First-principles data

| crystal | symmetry | theory | result |
|---|---|---|---|
| SrIrPtGe2 | P4/nmm | DFT-r2SCAN | nearest neighbours (Ir–Ge) 2.50 Å; nearest neighbours (Pt–Ge) 2.52 Å; nearest neighbours (Sr–Pt) 3.29 Å |
| Rb4P2S6·6H2O | #14 | DFT-r2SCAN | nearest neighbours (H–O) 0.98 Å; nearest neighbours (P–S) 2.03 Å; nearest neighbours (Rb–O) 2.89 Å |
| ZrAgAuIn | F-43m | DFT-r2SCAN | nearest neighbours (Ag–In) 2.93 Å; nearest neighbours (Au–In) 2.93 Å; nearest neighbours (Zr–Ag) 2.93 Å |
| Rb3NpPu2Se6 | C2/m | r²SCAN+rVV10 | nearest neighbours (Pu–Se) 2.94 Å; nearest neighbours (Np–Se) 2.95 Å; nearest neighbours (Rb–Se) 3.42 Å |
| Nb6Ru5Cu | #71 | DFT-r2SCAN | nearest neighbours (Nb–Ru) 2.68 Å; nearest neighbours (Nb–Cu) 2.76 Å |
| TiTa3Mn2 | #123 | DFT-r2SCAN | nearest neighbours (Ta–Mn) 2.63 Å; nearest neighbours (Ti–Ta) 2.84 Å |
| MgB12C2 | C2/c | DFT-r2SCAN | nearest neighbours (B–C) 1.63 Å; nearest neighbours (B–B) 1.72 Å; nearest neighbours (Mg–B) 2.29 Å |
| RhIrGa4 | #141 | DFT-r2SCAN | nearest neighbours (Rh–Ga) 2.53 Å; nearest neighbours (Ir–Ga) 2.54 Å |
| Fe3Pt4Cu2 | #12 | DFT-r2SCAN | nearest neighbours (Fe–Fe) 2.48 Å; nearest neighbours (Fe–Pt) 2.56 Å; nearest neighbours (Pt–Cu) 2.63 Å |
| Li2LaAcSi2 | #164 | DFT-r2SCAN | nearest neighbours (Li–Si) 2.65 Å; nearest neighbours (Li–La) 3.20 Å; nearest neighbours (Ac–Si) 3.40 Å |
| YFeAl2 | #63 | DFT-r2SCAN | nearest neighbours (Fe–Al) 2.53 Å; nearest neighbours (Y–Fe) 2.89 Å |
| PdPt2Te6 | #162 | r²SCAN+rVV10 | nearest neighbours (Pt–Te) 2.70 Å; nearest neighbours (Pd–Te) 2.72 Å |